Formula	Space group	experiment	Method	Long-wavelength refractive index	High-frequency dielectric constant	Index of refraction n for 589 nm light	Δn(λ → ∞)	Δn at 589 nm	Vd
Ba2Hf7O16	R-3, No. 148	-	r2SCAN shifted to the HSE06 gap	2.03	4.10	2.06	0.042	0.045	47
CaHAsO4·H2O	Pbcn, No. 60	refractive index 1.602 (haidingerite, at 589 nm, single value)	r2SCAN+rVV10 shifted to the HSE06 gap	1.63	2.67	1.65	0.035	0.036	62